DFT results

Formula, Symmetry, Method, Result
RhNiZr2, Amm2, r2SCAN meta-GGA, zz component of the Ni electric-field-gradient tensor in its principal axis system 3.30 ×10²¹ V/m²; EFG asymmetry (Ni) 0.51; modulus of the nickel nuclear quadrupole coupling e²Qq/h 12.9 MHz; highest Ni NQR frequency 6.75 MHz; zz component of the Rh electric-field-gradient tensor in its principal axis system 7.14 ×10²¹ V/m²; EFG asymmetry (Rh) 0.45
HgPbSrCl6, P-31c, r2SCAN+rVV10, zz component of the Cl electric-field-gradient tensor in its principal axis system 9.80 ×10²¹ V/m²; EFG asymmetry (Cl) 0.65; modulus of the chlorine nuclear quadrupole coupling e²Qq/h 19.4 MHz; highest Cl NQR frequency 10.3 MHz
ScPdSi2, Cmcm, r2SCAN meta-GGA, zz component of the Sc electric-field-gradient tensor in its principal axis system 2.14 ×10²¹ V/m²; EFG asymmetry (Sc) 0.14; modulus of the scandium nuclear quadrupole coupling e²Qq/h 11.4 MHz; highest Sc NQR frequency 2.43 MHz; zz component of the Pd electric-field-gradient tensor in its principal axis system -5.65 ×10²¹ V/m²; EFG asymmetry (Pd) 0.05
Sn2RuSc2, C2/m, r2SCAN meta-GGA, zz component of the Ru electric-field-gradient tensor in its principal axis system 6.46 ×10²¹ V/m²; EFG asymmetry (Ru) 0.00; modulus of the ruthenium nuclear quadrupole coupling e²Qq/h 71.8 MHz; highest Ru NQR frequency 21.5 MHz
Ga9Zn2Sr3, Immm, r2SCAN meta-GGA, zz component of the Zn electric-field-gradient tensor in its principal axis system 1.79 ×10²¹ V/m²; EFG asymmetry (Zn) 0.30; modulus of the zinc nuclear quadrupole coupling e²Qq/h 5.29 MHz; highest Zn NQR frequency 1.56 MHz
AuMg2Sr, Cmcm, r2SCAN meta-GGA, zz component of the Sr electric-field-gradient tensor in its principal axis system 4.60 ×10²¹ V/m²; EFG asymmetry (Sr) 0.71; modulus of the strontium nuclear quadrupole coupling e²Qq/h 33.9 MHz; highest Sr NQR frequency 5.42 MHz; zz component of the Mg electric-field-gradient tensor in its principal axis system 1.03 ×10²¹ V/m²; EFG asymmetry (Mg) 0.79
IrCa2, I4/mcm, r2SCAN meta-GGA, zz component of the Ca electric-field-gradient tensor in its principal axis system -4.72 ×10²¹ V/m²; EFG asymmetry (Ca) 0.36; modulus of the calcium nuclear quadrupole coupling e²Qq/h 4.65 MHz; highest Ca NQR frequency 0.984 MHz
NiSbF, Pmn21, r2SCAN meta-GGA, zz component of the Ni electric-field-gradient tensor in its principal axis system -2.79 ×10²¹ V/m²; EFG asymmetry (Ni) 0.85; modulus of the nickel nuclear quadrupole coupling e²Qq/h 10.9 MHz; highest Ni NQR frequency 6.09 MHz; zz component of the Sb electric-field-gradient tensor in its principal axis system -33.0 ×10²¹ V/m²; EFG asymmetry (Sb) 0.42
Cu2SiS3, Fdd2, r2SCAN meta-GGA, zz component of the Si electric-field-gradient tensor in its principal axis system -3.56 ×10²¹ V/m²; EFG asymmetry (Si) 0.61
Ga4PtPdY2, Amm2, r2SCAN meta-GGA, zz component of the Pd electric-field-gradient tensor in its principal axis system 4.41 ×10²¹ V/m²; EFG asymmetry (Pd) 0.59; modulus of the palladium nuclear quadrupole coupling e²Qq/h 70.3 MHz; highest Pd NQR frequency 19.9 MHz
Sn13Co4Ca3, Pm-3n, r2SCAN meta-GGA, zz component of the Ca electric-field-gradient tensor in its principal axis system 1.71 ×10²¹ V/m²; EFG asymmetry (Ca) 0.00; modulus of the calcium nuclear quadrupole coupling e²Qq/h 1.68 MHz; highest Ca NQR frequency 0.361 MHz; zz component of the Co electric-field-gradient tensor in its principal axis system 1.61 ×10²¹ V/m²; EFG asymmetry (Co) 0.00
Zr2Pd3Pt4, C2/m, r2SCAN meta-GGA, zz component of the Zr electric-field-gradient tensor in its principal axis system -3.74 ×10²¹ V/m²; EFG asymmetry (Zr) 0.15; modulus of the zirconium nuclear quadrupole coupling e²Qq/h 15.9 MHz; highest Zr NQR frequency 4.76 MHz
C12H14N2O6P2Zn, P-1, r2SCAN+rVV10, zz component of the Zn electric-field-gradient tensor in its principal axis system -2.37 ×10²¹ V/m²; EFG asymmetry (Zn) 0.99; modulus of the zinc nuclear quadrupole coupling e²Qq/h 6.98 MHz; highest Zn NQR frequency 1.85 MHz
RuK2Cs2O4, C2/m, r2SCAN meta-GGA, zz component of the O electric-field-gradient tensor in its principal axis system -1.98 ×10²¹ V/m²; EFG asymmetry (O) 0.30; modulus of the oxygen nuclear quadrupole coupling e²Qq/h 1.23 MHz; highest O NQR frequency 0.361 MHz
Pt5NiSb, P4/mmm, r2SCAN meta-GGA, zz component of the Sb electric-field-gradient tensor in its principal axis system -7.10 ×10²¹ V/m²; EFG asymmetry (Sb) 0.05
MoSrAsO6, P312, r2SCAN+U, zz component of the O electric-field-gradient tensor in its principal axis system 7.47 ×10²¹ V/m²; EFG asymmetry (O) 0.52; modulus of the oxygen nuclear quadrupole coupling e²Qq/h 4.62 MHz; highest O NQR frequency 1.32 MHz
Y6Rh2S, P21/c, r2SCAN meta-GGA, zz component of the Rh electric-field-gradient tensor in its principal axis system 10.5 ×10²¹ V/m²; EFG asymmetry (Rh) 0.69; zz component of the S electric-field-gradient tensor in its principal axis system -1.29 ×10²¹ V/m²; EFG asymmetry (S) 0.71; modulus of the sulfur nuclear quadrupole coupling e²Qq/h 2.16 MHz; highest S NQR frequency 1.17 MHz
GaZnY2, P4/mmm, r2SCAN meta-GGA, zz component of the Ga electric-field-gradient tensor in its principal axis system 1.30 ×10²¹ V/m²; EFG asymmetry (Ga) 0.00; modulus of the gallium nuclear quadrupole coupling e²Qq/h 5.37 MHz; highest Ga NQR frequency 2.69 MHz
Ca3Ba2Sb4, P2_1/c, r2SCAN+rVV10, zz component of the Ba electric-field-gradient tensor in its principal axis system 3.80 ×10²¹ V/m²; EFG asymmetry (Ba) 0.54; modulus of the barium nuclear quadrupole coupling e²Qq/h 21.7 MHz; highest Ba NQR frequency 11.4 MHz
TiNi2Pt9, P4/mmm, r2SCAN meta-GGA, zz component of the Ti electric-field-gradient tensor in its principal axis system -0.55 ×10²¹ V/m²; EFG asymmetry (Ti) 0.00; modulus of the titanium nuclear quadrupole coupling e²Qq/h 3.29 MHz; highest Ti NQR frequency 0.706 MHz
WZrBa2O6, I4/mmm, r2SCAN+U, zz component of the Ba electric-field-gradient tensor in its principal axis system 2.15 ×10²¹ V/m²; EFG asymmetry (Ba) 0.00; modulus of the barium nuclear quadrupole coupling e²Qq/h 12.3 MHz; highest Ba NQR frequency 6.13 MHz; zz component of the Zr electric-field-gradient tensor in its principal axis system -2.77 ×10²¹ V/m²; EFG asymmetry (Zr) 0.00
BiPd9Sc2, P4/mmm, r2SCAN meta-GGA, zz component of the Sc electric-field-gradient tensor in its principal axis system 0.29 ×10²¹ V/m²; EFG asymmetry (Sc) 0.00; modulus of the scandium nuclear quadrupole coupling e²Qq/h 1.52 MHz; highest Sc NQR frequency 0.325 MHz; zz component of the Bi electric-field-gradient tensor in its principal axis system 9.69 ×10²¹ V/m²; EFG asymmetry (Bi) 0.00
SnMn2CdCl8, P2/m, r2SCAN+U+rVV10, zz component of the Cd electric-field-gradient tensor in its principal axis system 3.33 ×10²¹ V/m²; EFG asymmetry (Cd) 0.71; zz component of the Mn electric-field-gradient tensor in its principal axis system 1.05 ×10²¹ V/m²; EFG asymmetry (Mn) 0.78; modulus of the manganese nuclear quadrupole coupling e²Qq/h 8.39 MHz; highest Mn NQR frequency 2.30 MHz
TaCa2N3, Cmc2_1, r2SCAN meta-GGA, zz component of the Ca electric-field-gradient tensor in its principal axis system -0.39 ×10²¹ V/m²; EFG asymmetry (Ca) 0.66; modulus of the calcium nuclear quadrupole coupling e²Qq/h 0.382 MHz; highest Ca NQR frequency 0.078 MHz; zz component of the Ta electric-field-gradient tensor in its principal axis system 28.7 ×10²¹ V/m²; EFG asymmetry (Ta) 0.23
Sc2PO, R-3m, r2SCAN meta-GGA, zz component of the Sc electric-field-gradient tensor in its principal axis system 1.18 ×10²¹ V/m²; EFG asymmetry (Sc) 0.00; modulus of the scandium nuclear quadrupole coupling e²Qq/h 6.28 MHz; highest Sc NQR frequency 1.35 MHz; zz component of the P electric-field-gradient tensor in its principal axis system 0.76 ×10²¹ V/m²; EFG asymmetry (P) 0.00
Hf3PN6, Cmc2_1, r2SCAN meta-GGA, zz component of the P electric-field-gradient tensor in its principal axis system -0.87 ×10²¹ V/m²; EFG asymmetry (P) 0.35
InSrKBr6, P-31c, r2SCAN+rVV10, zz component of the Br electric-field-gradient tensor in its principal axis system 23.7 ×10²¹ V/m²; EFG asymmetry (Br) 0.40; modulus of the bromine nuclear quadrupole coupling e²Qq/h 177 MHz; highest Br NQR frequency 90.9 MHz
W2CuDyO8, P-1, r2SCAN meta-GGA, zz component of the Cu electric-field-gradient tensor in its principal axis system -8.65 ×10²¹ V/m²; EFG asymmetry (Cu) 0.39; modulus of the copper nuclear quadrupole coupling e²Qq/h 46.0 MHz; highest Cu NQR frequency 23.6 MHz; zz component of the W electric-field-gradient tensor in its principal axis system 20.4 ×10²¹ V/m²; EFG asymmetry (W) 0.77
GeIrSe, P2_1/c, r2SCAN meta-GGA, zz component of the Ge electric-field-gradient tensor in its principal axis system -20.1 ×10²¹ V/m²; EFG asymmetry (Ge) 0.40; modulus of the germanium nuclear quadrupole coupling e²Qq/h 95.4 MHz; highest Ge NQR frequency 15.7 MHz; zz component of the Se electric-field-gradient tensor in its principal axis system -4.27 ×10²¹ V/m²; EFG asymmetry (Se) 0.87
C22H46N6S2, P-1, r2SCAN+rVV10, zz component of the S electric-field-gradient tensor in its principal axis system 21.5 ×10²¹ V/m²; EFG asymmetry (S) 0.53; modulus of the sulfur nuclear quadrupole coupling e²Qq/h 36.1 MHz; highest S NQR frequency 18.9 MHz
Mn5WV4, P4/mmm, r2SCAN meta-GGA, zz component of the W electric-field-gradient tensor in its principal axis system 4.54 ×10²¹ V/m²; EFG asymmetry (W) 0.00
LaCaTe2, P6_3/mmc, r2SCAN+rVV10, zz component of the Ca electric-field-gradient tensor in its principal axis system -0.05 ×10²¹ V/m²; EFG asymmetry (Ca) 0.00; modulus of the calcium nuclear quadrupole coupling e²Qq/h 0.050 MHz; highest Ca NQR frequency 0.011 MHz; zz component of the La electric-field-gradient tensor in its principal axis system -0.99 ×10²¹ V/m²; EFG asymmetry (La) 0.00